With G0W0 from r2SCAN, we obtain for ordered CaZr0.5Ti0.5GeO5 (space group P-1) a calculated difference between the direct and fundamental G0W0 band gaps without excitonic effects of 0.09 eV.